GGA-PBEsol predicts that spinel V₃O₄ (remark: other calculations of this phase find no net moment) has a total moment μ_tot of 4.20 μB per formula unit.
r²SCAN gives NdAg₃Te₃ in R3̄ (remark: 4f moments left out) a total moment μ_tot of 0.00 μB per formula unit.
r²SCAN gives VCr5Mn6 in Cmmm a total moment μ_tot of 4.18 μB per formula unit.
r²SCAN+rVV10 gives Y₃ZrO₆ in R3̄ a total moment μ_tot of 0.00 μB per formula unit.
r²SCAN+rVV10 predicts that BaSr₃Pd in Cmc2₁ has a total moment μ_tot of 0.3 μB per formula unit.
GAM predicts that Sc₂FeZn₄Ge₂ in I4/mmm (remark: another spin order may be lower) has a total moment μ_tot of 2.16 μB per formula unit.
r²SCAN gives Ba₂TiSnO₆ in Amm2 a total moment μ_tot of 0.00 μB per formula unit.
r²SCAN predicts that Cu₂CdSiTe₂S₂ in C2 has a total moment μ_tot of 0.00 μB per formula unit.
r²SCAN+U predicts that LiCoAl₂O₅ in P2/m has a total moment μ_tot of 0.00 μB per formula unit.
r²SCAN+rVV10 predicts that TiCoAl₂ in I4/mmm (remark: another spin order may be lower) has a total moment μ_tot of 1.47 μB per formula unit.
r²SCAN predicts that CrB-type ThRh has a total moment μ_tot of 0.00 μB per formula unit.
r²SCAN+rVV10 predicts that Na2Pd2PtS4 in Immm has a total moment μ_tot of 0.00 μB per formula unit.
r²SCAN predicts that CdBe₃₁Te₃₂ in P4̄3m has a total moment μ_tot of 0.00 μB per formula unit.
r²SCAN gives CsCu2F7 in P2/c a total moment μ_tot of 0.00 μB per formula unit.
GGA-PBEsol predicts that Hf₃Fe₂CuSn₃ in P6̄2m has a total moment μ_tot of 0.00 μB per formula unit.
r²SCAN gives RuNi2Cu in R3m (remark: doubtful; another spin order may be lower) a total moment μ_tot of 1.47 μB per formula unit.
r²SCAN predicts that Rh4Zr3Te4 in P-43m has a total moment μ_tot of 0.00 μB per formula unit.
r²SCAN gives Rh₃Pd₅Zn₆Te in Pmm2 a total moment μ_tot of 0.00 μB per formula unit.
r²SCAN+U predicts that Li3CoF5 in P3 (remark: the magnetic order is undecided) has a total moment μ_tot of 1.00 μB per formula unit.
r²SCAN+rVV10 gives Li3CuCl4 in Pm-3m a total moment μ_tot of 0.00 μB per formula unit.
r²SCAN+rVV10 predicts that KLiNb2O6 in P-3 has a total moment μ_tot of 0.00 μB per formula unit.
r²SCAN+D3(BJ)+SOC predicts that VSnS₃Te in P3m1 (remark: another spin order may be lower) has a total moment μ_tot of 1.30 μB per formula unit.
r²SCAN gives Mg5Pd4As3 in P-43m a total moment μ_tot of 0.00 μB per formula unit.
r²SCAN+U gives KMoO₃ in Pm3̄m (remark: the magnetic order is undecided) a total moment μ_tot of 0.00 μB per formula unit.
HSEsol gives C4H12Br4FeAs in F-43m (remark: another spin order may be lower) a total moment μ_tot of 5.00 μB per formula unit.
r²SCAN predicts that Mn6CdGaC2 in P4/mmm (remark: another spin order may be lower) has a total moment μ_tot of 17.80 μB per formula unit.
HSE predicts that Li₅SbO₅ in C2/m has a total moment μ_tot of 0.00 μB per formula unit.
r²SCAN gives MgPtH₆ in Fm3̄m a total moment μ_tot of 0.00 μB per formula unit.
r²SCAN predicts that HfNi2ZnAl4 in I4/mmm has a total moment μ_tot of 0.00 μB per formula unit.
r²SCAN gives CaCoCrVSe6 in P-1 (remark: the magnetic order is undecided) a total moment μ_tot of 4.5 μB per formula unit.
vdW-DF-cx predicts that NbCo₂ in Immm has a total moment μ_tot of 1.6 μB per formula unit.
r²SCAN gives BaCuSe₂ in I4/mmm a total moment μ_tot of 0.00 μB per formula unit.